{"compound": "monoclinic Co₄RhPt₃", "space_group": "C2/m, no. 12", "method": "r²SCAN", "Co spin moment magnitude (with SOC) [μ_B]": 2.13, "Rh spin moment magnitude (with SOC) [μ_B]": 0.66, "net spin moment with SOC [μB per formula unit]": 9.70}